Calculated properties

r2SCAN+rVV10 with HSE06 band edges run on trigonal La2O3(0001)/GaS(0001) heterostructure finished: valence band discontinuity ΔEv (positive if higher in La2O3) = 0.11 eV, conduction band discontinuity ΔEc (positive if higher in La2O3) = 3.11 eV
r2SCAN+rVV10 with HSE06 band edges run on InGaP2(100) [zincblende (110)]/BaHfN2(001) heterostructure finished: valence band discontinuity ΔEv (positive if higher in InGaP2) = -0.817 eV, conduction band discontinuity ΔEc (positive if higher in InGaP2) = -1.18 eV